Calculated properties

formula & symmetry & theory & formation energy [eV per atom] \\
\hline
tetragonal Zn$_{2}$SnSiAs$_{4}$ & I$\bar{4}$, no. 82 & r²SCAN+rVV10 & -0.25 \\